Computed values

BaRh₂As (R-3m) by DFT-HSE06 → unit cell volume (hexagonal axes) 263.7 Å³, number of formula units Z 3, volume per atom 21.98 Å³
cubic Ba₂BiTaO₆ by PET-OMAD-S (machine-learned potential) → unit cell volume (Z = 4) 630.3 Å³